Computed values

compound	space group	method	remark	result
a-Co<sub>60</sub>Fe<sub>30</sub>B<sub>10</sub>	-	DFT (r2SCAN)	a learned potential made the glass	vibrational entropy at 300 K 3.30 k_B per atom; zero-point vibrational energy 42.6 meV atom⁻¹
HgCr<sub>2</sub>S<sub>4</sub> (mercury chromium sulfide)	Fd-3m	DFT (r2SCAN)	-	phonon contribution to the entropy (T = 50 K) 21.0 J/(mol K); phonon contribution to the entropy (T = 100 K) 58.1 J/(mol K); phonon contribution to the entropy (T = 200 K) 134.4 J/(mol K); phonon contribution to the entropy (T = 298 K) 192.5 J/(mol K); phonon contribution to the entropy (T = 600 K) 307.3 J/(mol K); phonon contribution to the entropy (T = 1000 K) 394.8 J/(mol K)